Computed values

According to DFT (r2SCAN), NdRu4P12 skutterudite has a shear modulus of 110 GPa, a Young's modulus of 273 GPa, a Poisson ratio of 0.24, a density of 5.81 g/cm³, a hydrostatic bulk modulus of 175 GPa and a universal anisotropy index of 0.00.
At the r²SCAN+rVV10 level, trigonal lanthanum gallium iodide LaGaI (P-3m1) shows an energy of formation of -1.31 eV/atom.
According to DFT (r2SCAN), cubic lithium cobalt sulfide LiCo<sub>5</sub>S<sub>8</sub> (F-43m) has a shear modulus of 40.2 GPa, a Young's modulus of 106 GPa, a Poisson ratio of 0.32, a density of 4.32 g/cm³, a hydrostatic bulk modulus of 97.9 GPa and a universal anisotropy index of 0.01.
According to r²SCAN+rVV10, La2AgSe (Cmcm) has a plasma frequency of 2.86 eV, a rms Fermi velocity of 3.80 ×10⁵ m/s, a resistivity times mean free path of 24.0 ×10⁻¹⁶ Ω m², a lowest plasma frequency of 1.53 eV, a highest plasma frequency of 3.52 eV and a resistivity times mean free path along best axis of 16.8 ×10⁻¹⁶ Ω m².
According to DFT (r2SCAN), CsAgIrCl6 (P312) has a mean spins with what they induce (Ir) of 0.99 μB.
At the r²SCAN+rVV10 level, rhombohedral scandium indium sulfide ScIn<sub>2</sub>S<sub>4</sub> (R-3m) shows an energy of formation of -1.14 eV/atom.
At the r²SCAN+rVV10 level, the cobalt aluminide (110)–Sr-ended strontium hafnate (101) (orthorhombic perovskite type) interface (remark: this method failed a lab check: a work of adhesion's change between two substrates) shows a work of separation of 1.42 J/m², a work of adhesion (at most twice the metal's surface energy) of 1.42 J/m² and a contact angle of 118 degrees.
According to DFT (r2SCAN), antiperovskite Sc3AlC (Pm-3m) has a bulk modulus of 106 GPa.
At the hybrid DFT (HSE06) level, a (10-14)-oriented calcite-type AlBO<sub>3</sub> surface (outermost layer O, subsurface AlBO, from the bulk band edges) shows a surface electron affinity of 1.25 eV.
At the hybrid DFT (HSE06) level, rhombohedral calcium scandium niobium oxide Ca<sub>2</sub>ScNbO<sub>6</sub> (R-3) (using the Sr<sub>2</sub>ScNbO<sub>6</sub> cell parameters) shows a lowest optical phonon at the zone centre (negative if imaginary) of -67.35 cm⁻¹.
According to DFT (r2SCAN), orthorhombic lanthanum neptunium nitride La<sub>2</sub>NpN<sub>4</sub> (Pbam) has a mean Bader charge (La) of 1.88 e, a mean Bader charge (Np) of 2.33 e and a mean Bader charge (N) of -1.52 e.
According to DFT (r2SCAN), a (131)-oriented orthorhombic praseodymium nickel germanide PrNiGe<sub>2</sub> surface (Cmcm) (spin polarisation off) has a work function of 3.86 eV.
According to r²SCAN with the coupling to phonons, Mo6B5 (Amm2) (spin-orbit: if heavy) has a Sommerfeld coefficient γ in r2SCAN, with any correction for spin-orbit coupling of 24.66 mJ/(mol K²).
At the DFT (r2SCAN) level, monoclinic Li<sub>3</sub>Ca<sub>2</sub>SbO<sub>6</sub> (C2/m) shows a volume of 11.3 Å³/atom.
According to r²SCAN+rVV10, monoclinic cesium rubidium gold antimonide Cs<sub>3</sub>RbAu<sub>2</sub>Sb<sub>2</sub> (Pm) has a hole mass (at 15° from [10−1]) of 1.1 m_e, a hole mass (along b) of 2.1 m_e and a hole mass (at 9° from [101]) of 2.7 m_e.
According to DFT (r2SCAN), ScPd6Zn5 (Cmmm) has an elastic constant (C44) of 77.0 GPa, an elastic constant (C55) of 69.0 GPa and an elastic constant (C66) of 77.6 GPa.
At the r²SCAN+rVV10 level, tetragonal Ba<sub>2</sub>Ag<sub>3</sub>InBi<sub>4</sub> intermetallic (P-4m2) shows a resistivity times mean free path along worst axis of 997 ×10⁻¹⁶ Ω m².
According to r²SCAN+rVV10 shifted to the HSE06 gap, triclinic C<sub>10</sub>H<sub>6</sub>CrO<sub>5</sub> (P-1) has a refractive index at long wavelengths of 1.91, an electronic permittivity of 3.64, a refractive index at 589 nm of 1.99, a birefringence at long wavelengths of 0.094, a birefringence at 589 nm of 0.170 and a Abbe number of 13.
At the r²SCAN+rVV10 level, triclinic C<sub>18</sub>H<sub>8</sub>B<sub>2</sub>N<sub>4</sub>O<sub>4</sub> (P-1) shows an energy of formation of -0.10 eV/atom.
At the r²SCAN+rVV10 level, R-3m strontium cyanamide (01-12) on an I4/mmm xenon difluoride (101) substrate shows a work of separation of 0.338 J/m², a shortest distance across of 2.56 Å and an interface dipole of -0.634 eV.
When CsF (Fm-3m) is measured, the formation enthalpy is -553.5 kJ/mol (cubic, 298 K). At the optB88-vdW level, rocksalt CsF shows an energy of formation of -2.88 eV/atom.
According to DFT (r2SCAN), tetragonal YSc<sub>8</sub> intermetallic (I4/mmm) has a site moments (Y) of 0.45 μB.
According to DFT (PBEsol), V2WIn (P4/mmm) has an elastic constant C13 of 133.1 GPa, an elastic constant C33 of 227.4 GPa, an elastic constant C44 of 106.7 GPa, a Poisson's ratio (Hill average) of 0.293, a longitudinal speed of sound in a polycrystal of 5.134 km/s and a transverse speed of sound in a polycrystal of 2.776 km/s.
According to evGW0@r²SCAN, Cu2GaBSeS3 (Cc) has a calculated band gap of 0.62 eV.